Calculated properties

Calculations on LaAgOS (P4/nmm) (element: Ag) with r2SCAN, harmonic yield a ratio of the frequencies just above and just below the lowest phonon gap in r2SCAN (1 for a gapless spectrum) of 1.05, a r2SCAN ZPE of 36.0 meV/atom, a S_vib(298 K, r2SCAN) of 136.0 J/(mol K), a r2SCAN Ag-projected mean phonon frequency ⟨ω⟩ of 76 1/cm, a mean force constant of Ag (r2SCAN) of 47 N/m and an RMS displacement of Ag along one axis at 0 K (r2SCAN) of 0.052 Å.

Calculations on AgPt2S3 (P-3m1) (element: Ag) with r2SCAN, harmonic yield a ratio of the frequencies just above and just below the lowest phonon gap in r2SCAN (1 for a gapless spectrum) of 1.32, a r2SCAN ZPE of 38.2 meV/atom, a S_vib(298 K, r2SCAN) of 190.2 J/(mol K), a r2SCAN Ag-projected mean phonon frequency ⟨ω⟩ of 84 1/cm, a mean force constant of Ag (r2SCAN) of 50 N/m and an RMS displacement of Ag along one axis at 0 K (r2SCAN) of 0.0465 Å.

Calculations on barium selenide (BaSe) (Pm-3m) with r2SCAN+rVV10, harmonic yield a ratio of the frequencies just above and just below the lowest phonon gap in r2SCAN (1 for a gapless spectrum) of 1, a r2SCAN ZPE of 16.9 meV/atom and a S_vib(298 K, r2SCAN) of 95.6 J/(mol K). In experiments on BaSe (B1, Fm-3m), the standard entropy is 90.8 J/(mol K) (298.15 K).

With r2SCAN+rVV10, harmonic, we obtain for Bi2OSe2 (P4/nmm) a ratio of the frequencies just above and just below the lowest phonon gap in r2SCAN (1 for a gapless spectrum) of 1.07, a r2SCAN ZPE of 27.1 meV/atom and a S_vib(298 K, r2SCAN) of 203.5 J/(mol K).